orthorhombic ZrCu2F8(011) [I222], top layer F, then CuF
functional: DFT-r2SCAN
filled surface states above valence top: 0.23 eV
empty surface states below conduction bottom: 0.63 eV
tensile surface stress averaged over directions: 0.0 N/m

cubic GaCoRuTi [F-43m]
functional: SevenNet-0 (machine-learned potential)
lowest optical phonon at the zone centre (negative if imaginary): 113.2 cm⁻¹

orthorhombic VCu2O5 [Pnnm]
functional: DFT-r2SCAN
remark: has imaginary modes
most imaginary phonon frequency: -109 cm-1
highest phonon frequency: 905 cm-1

orthorhombic AgK2SbS4 [Pnn2]
functional: r²SCAN+rVV10 with HSE06 band edges
remark: only lower bounds
n type limit below conduction band: 1.18 eV

monoclinic Pu2YNa3Te6 [C2/m]
functional: r²SCAN+rVV10
electrons per atom (filled shells, Y 4d): 1.8
electrons per atom (filled shells, Pu 6d): 2.1
electrons per atom (filled shells, Pu 5f): 5.3
band centre from the valence band top (filled shells, Pu 5f): -0.77 eV
electrons per atom (filled shells, Te 5s): 1.7
band centre from the valence band top (filled shells, Te 5s): -10.45 eV

P-AlTi3C
functional: WC
density of states within about 0.2 eV of the Fermi level: 0.597 states/eV per atom

4H-SnS2, under +1.8% shear between [0001] and [1-100]
functional: HSE06+D3
lowest optical phonon at the zone centre (negative if imaginary): 21.23 cm⁻¹

tetragonal Ni14TiSb [P4/mmm]
functional: r²SCAN+SOC
spin magnetisation: 0.43 T

orthorhombic InCo2Y2 [Cmmm]
functional: DFT-r2SCAN
largest atomic moment: 1.55 μB
magnetisation: 0.00 T
size of the spin polarisation at Fermi level: 0.00 %
lead of parallel spins over the best other order: -35 meV per magnetic atom

orthorhombic CuYSrSe3 [Cmcm], hole-type charge carriers
functional: r²SCAN+SOC
highest power factor over relaxation time (with a coefficient of at least 100 microvolt per K, 300 K): 6.1 ×10¹⁰ W/(m K² s)

LiO [C2/m], -3.6% uniaxial strain along [010], other dimensions held
functional: HSE06+BSE
binding energy of the lowest direct exciton: 2.725 eV
energy of the lowest bright exciton: 4.248 eV

stannite HgCu2SiTe4 [I-42m], negative charge carriers (e⁻)
functional: r²SCAN+SOC
remark: The undoped crystal's own electrons and holes change the coefficient by 10 μV/K or more up to 10¹⁸ per cm³ at 300 K, up to 10¹⁹ at 600 K and up to 10¹⁹ at 900 K, and the second set's often at heavier doping and lower temperature too. Those values hang on the gap, and on giving electrons and holes the same relaxation time. r2SCAN usually makes a gap too narrow. HSE06 gives these bands a gap of 0.65 eV
Seebeck coefficient at 300 K (doping 1e+18 per cm³): -293 μV/K
Seebeck coefficient at 300 K (doping 1e+19 per cm³): -153 μV/K
Seebeck coefficient at 300 K (doping 1e+20 per cm³): -48 μV/K

tetragonal Zn2HgMgSe4 [I-4], temperature: 300
functional: Boltzmann equation in r²SCAN
mean lattice thermal conductivity in r2SCAN at 300 K: 2.3 W/(m K)
lattice thermal conductivity in its worst direction at 300 K by the Boltzmann equation in r2SCAN: 2.16 W/(m K)
ratio of the best direction's lattice thermal conductivity to the worst's at 300 K by the Boltzmann equation in r2SCAN: 1.12
mean width of the phonons, as a share of their frequency, at 300 K by the Boltzmann equation in r2SCAN: 2.10 %
share of the lattice thermal conductivity that is tunnelling between modes at 300 K by the Boltzmann equation in r2SCAN: 4.00 %

trigonal TmGdRb2O4 [P-3m1]
functional: DFT-HSE06
remark: 4f levels left out
theoretical band gap: 5.20 eV

triclinic Au7Pd4Mn [P-1]
functional: DFT-r2SCAN
volume: 16.4 Å³/atom

AlSb(110) on CoSb3(110)
functional: r²SCAN+rVV10
shortest distance across: 2.39 Å

tetragonal TaSb2 [P4/nmm]
functional: MS1
density of states within about 0.2 eV of the Fermi level: 0.578 states/eV per atom

monoclinic ZrHfS3Se [Pm], -1% [001] uniaxial strain
functional: HSE06+D3
lowest optical phonon at the zone centre (negative if imaginary): 64.44 cm⁻¹

rhombohedral Ni2FrSe3 [R-3m]
functional: r²SCAN+rVV10 shifted to the HSE06 gap
theoretical onset above band gap: 0.09 eV
onset of direct absorption at 10 per μm: 1.32 eV
direct absorption at 589 nm: 33 per μm
efficiency of an ideal solar cell 0.5 μm thick by direct absorption: 28.4 %

rhombohedral RuCa3O6(10-11) [R-3], top layer O, then Ca
functional: DFT-r2SCAN
work function: 4.80 eV

orthorhombic GaRh5Mg6 [Immm]
functional: DFT-r2SCAN
bulk modulus: 116 GPa

hexagonal Pt6AmB2 [P6/mmm]
functional: DFT-r2SCAN
plasma frequency: 3.72 eV
rms Fermi velocity: 3.77 ×10⁵ m/s
resistivity times mean free path: 16.7 ×10⁻¹⁶ Ω m²
lowest plasma frequency: 3.20 eV
highest plasma frequency: 4.60 eV
resistivity times mean free path along best axis: 12.2 ×10⁻¹⁶ Ω m²

rhombohedral Zn3CaSeTe3 [R3m], (0001) plane strained biaxially by -0.8%
functional: DFT-r2SCAN
lowest optical phonon at the zone centre (negative if imaginary): 20.08 cm⁻¹
mean electronic relative permittivity: 6.534
long-wavelength refractive index (mean over directions): 2.556

orthorhombic GaBiSrO4 [Cmcm]
functional: r²SCAN shifted to the HSE06 gap
onset of direct absorption at 1 per μm: 3.80 eV
theoretical onset above band gap: 0.86 eV
onset of direct absorption at 10 per μm: 3.85 eV
direct absorption at 589 nm: 0.00 per μm
efficiency of an ideal solar cell 0.5 μm thick by direct absorption: 0.2 %